First-principles data

zinc-blende GeSi was studied in derived from first-order quasi-harmonic phonons in HSE06 (with r2SCAN's k-mesh correction), where its thermoelastic relaxation strength at 300 K by HSE06 equals 2.24 parts per thousand.